DFT results

Compound & Symmetry & Theory & Result \\
\hline
trigonal Ac1 La1 P2 Pd2 & P$\bar{3}$m1, No. 164 & DFT-r2SCAN & unit-cell volume 131.8 Å³; number of atoms in the cell 6 \\
tetragonal C10 Pa4 Y3 & I4/mmm, No. 139 & DFT-r2SCAN & conventional cell volume 522.6 Å³; number of formula units Z 2 \\
cubic Ge2 Pd11 Te2 & Fd$\bar{3}$m, No. 227 & r2SCAN+rVV10 & unit cell volume (120 atoms) 1886 Å³ \\
quadruple perovskite DyCu3Fe4O12 & Im-3 & r2SCAN+U & volume of the unit cell (Z = 2) 399.2 Å³ \\
triclinic Ca32 Mn1 N32 Ti7 & P1, No. 1 & r2SCANh & unit cell volume 1118 Å³; number of atoms in the cell 72; volume per atom 15.53 Å³ \\
NaGaPo2 & I4/mcm & r2SCAN+rVV10 & unit cell volume 487.4 Å³; number of formula units Z 4; volume per atom 30.46 Å³ \\
hcp cobalt & P6$_3$/mmc, No. 194 & DFT-PBEsol & volume of the conventional unit cell (2 atoms) 20.73 Å³ \\
orthorhombic Pt2 Sn1 Y2 & Immm, No. 71 & DFT-r2SCAN & cell volume V 219.5 Å³; number of atoms in the cell 10 \\
monoclinic Co2 Ir1 O9 Sr3 & C2, No. 5 & r2SCAN+U & unit cell volume (30 atoms) 361.8 Å³ \\
CSi3 & P3m1 & HISS+SOC & conventional cell volume (12 atoms) 174.6 Å³ \\
Ni2FeS4 & Imma & DFT-r2SCAN & unit cell volume (28 atoms) 412.2 Å³; volume per atom 14.72 Å³ \\
ZnGa8As9 & I-4m2 & DFT-r2SCAN & conventional cell volume 815.4 Å³; number of atoms in the cell 36 \\
LaY3Ag2 & P4/mmm & DFT-PBEsol & volume of the unit cell 157.5 Å³; number of formula units Z 1 \\
tetragonal Cu2 O5 Si2 & I4/mmm, No. 139 & r2SCAN+U & unit cell volume (Z = 8) 1198 Å³; volume per atom 16.64 Å³ \\
trigonal Mo1 S1 Se1 & P$\bar{3}$m1, No. 164 & CHGNet 0.3.0+D3(BJ) (machine-learned potential) & unit-cell volume 111.4 Å³; number of formula units Z 2 \\
monoclinic Co2 Ni1 O8 P2 & P2$_1$/c, No. 14 & PBE+U & cell volume (Z = 2) 295.1 Å³ \\
Pd2FeGa & I4/mmm & DFT-r2SCAN & cell volume (Z = 2) 113.0 Å³ \\
monoclinic Ge1 Hf1 O7 Y2 & Cm, No. 8 & SevenNet-0 (machine-learned potential) & unit cell volume 340.9 Å³; number of atoms in the cell 22 \\
InGaSc5Sb7 & R3m & DFT-PBEsol & unit cell volume (hexagonal axes) 1420 Å³; number of formula units Z 3 \\
monoclinic In1 Na2 O12 P3 Ti1 & Cc, No. 9 & DFT-r2SCAN & unit cell volume (Z = 4) 975.1 Å³; volume per atom 12.83 Å³ \\
orthorhombic Al1 Ga2 P1 Sb2 & Imm2, No. 44 & DFT-PBEsol & conventional cell volume 308.3 Å³; number of atoms in the cell 12 \\
orthorhombic B5 N6 Sb1 & Amm2, No. 38 & GFN1-xTB (tight binding) & unit cell volume 246.1 Å³; number of formula units Z 2; volume per atom 10.25 Å³ \\
zincblende cadmium telluride & - & Stillinger-Weber (force field) & conventional cell volume 271.8 Å³; number of formula units Z 4 \\
HgZn4Se4Te & Imm2 & PBEsol+D3 & volume of the unit cell 489.2 Å³; number of formula units Z 2 \\